First-principles data

r2SCAN gives orthorhombic V3CAs (Pnma) a volume of the unit cell (20 atoms) of 242.8 Å³.

PET-OMAD-S (machine-learned potential) gives orthorhombic Mg3In2Ge3 (Immm) a volume of the unit cell of 332.4 Å³, a number of formula units Z of 2 and a volume per atom of 20.77 Å³.

PBEsol gives NaCl-type potassium hydride a unit cell volume of 173.3 Å³, a number of formula units Z of 4 and a volume per atom of 21.67 Å³.

r2SCAN predicts that triclinic Cu2ZnGeTeSe3 (P1) has a cell volume (8 atoms) of 184.6 Å³.

PET-OMat-S (machine-learned potential) predicts that monoclinic SnPbGe2Si16 (Pm) has a volume of the unit cell (Z = 1) of 444.8 Å³.

HSE06 predicts that trigonal BaAlSiH (P3m1) has a conventional cell volume of 83.88 Å³ and a number of formula units Z of 1.

SevenNet-l3i5 (machine-learned potential) predicts that cubic Ag3PSe4 (P-43m) has a cell volume V (8 atoms) of 209.4 Å³.

r²SCAN+rVV10 gives monoclinic Cs3Tm2BiTe6 (C2/m) a volume of the conventional unit cell (Z = 2) of 929.8 Å³ and a volume per atom of 38.74 Å³.

r2SCAN gives Zr2TlN MAX phase a unit cell volume (8 atoms) of 141.5 Å³ and a volume per atom of 17.69 Å³.

r2SCAN gives BaCu2P4 (Cmce) a conventional cell volume (Z = 4) of 529.2 Å³ and a volume per atom of 18.90 Å³.

rVV10 gives monoclinic Sc3BiSe4Te2 (Cm) a conventional cell volume of 559.6 Å³, a number of atoms in the cell of 20 and a volume per atom of 27.98 Å³.

r2SCAN gives hexagonal Ru3RhB6 (P-6m2) a unit cell volume of 94.20 Å³, a number of formula units Z of 1 and a volume per atom of 9.420 Å³.

r2SCAN predicts that trigonal FeNi2Pd6 (P-3) has a unit cell volume (Z = 1) of 125.5 Å³ and a volume per atom of 13.95 Å³.

LDA gives MgCu2-type ScNi2 a cell volume V of 304.6 Å³ and a number of formula units Z of 8.

r²SCAN-L predicts that YCu3P2 (P-3m1) has a cell volume of 90.46 Å³ and a number of formula units Z of 1.

PBEsol gives Cu4SiGeSe6 (Cm) a unit cell volume of 497.9 Å³ and a number of atoms in the cell of 24.

r2SCAN gives tetragonal HfSb2 (hafnium diantimonide) (P4/nmm) a conventional cell volume (6 atoms) of 145.3 Å³ and a volume per atom of 24.21 Å³.

HISS predicts that monoclinic Ba2Ir2AlIn7 (P2/m) has a volume of the conventional unit cell of 294.4 Å³, a number of atoms in the cell of 12 and a volume per atom of 24.54 Å³.

mBEEF predicts that cubic KTaN2 (Fd-3m) has a cell volume V of 681.2 Å³ and a number of atoms in the cell of 32.

r2SCAN gives orthorhombic MgScCrS4 (Imma) a cell volume V (28 atoms) of 564.8 Å³ and a volume per atom of 20.17 Å³.

r²SCAN+U gives orthorhombic Li5NiF8 (Cmmm) a unit cell volume (Z = 2) of 268.0 Å³.

r2SCAN predicts that cubic IrO2 (iridium oxide) (Pa-3) has a unit cell volume of 116.3 Å³, a number of atoms in the cell of 12 and a volume per atom of 9.688 Å³.

r2SCAN predicts that cubic YMgPtCu (F-43m) has a volume of the conventional unit cell (16 atoms) of 295.2 Å³.

PET-OMat-S+D3(BJ) (machine-learned potential) gives rhombohedral Ga4AlBN6 (R3) a unit cell volume (hexagonal axes, 36 atoms) of 368.4 Å³.

LDA predicts that rhombohedral Cs3WO3F3 (R3) has a conventional cell volume (hexagonal axes, 30 atoms) of 598.7 Å³.

AM05 gives rhombohedral AgIn2 (R-3m) a cell volume (hexagonal axes) of 199.8 Å³ and a number of atoms in the cell of 9.

r²SCAN+rVV10 predicts that monoclinic Sn5Si3 (Cm) has a cell volume V of 460.1 Å³ and a number of atoms in the cell of 16.

r2SCAN gives monoclinic Be2Zn2TeSe3 (Pm) a unit-cell volume of 169.9 Å³, a number of formula units Z of 1 and a volume per atom of 21.23 Å³.

PBEsol predicts that monoclinic HfNbCrN3 (C2/m) (remark: not the ground state) has a conventional cell volume (Z = 4) of 246.2 Å³.

PET-OMat-S (machine-learned potential) gives rhombohedral AuTlO2 (R-3m) a cell volume (hexagonal axes) of 180.8 Å³, a number of atoms in the cell of 12 and a volume per atom of 15.07 Å³.

r2SCAN gives trigonal Ni9Ga3B2C (P-3m1) a volume of the conventional unit cell of 160.7 Å³ and a number of formula units Z of 1.

LAK gives LiLaHfTiO6 (F-43m) a unit cell volume (40 atoms) of 509.8 Å³.